Task: estimate the PBE result for Li2CuSi [P63/mmc].
Answer: formation energy -0.23 eV per atom

Task: estimate the r2SCAN+rVV10 result for NaRb₂SbCl₆ [I4/m].
Answer: formation energy -1.82 eV per atom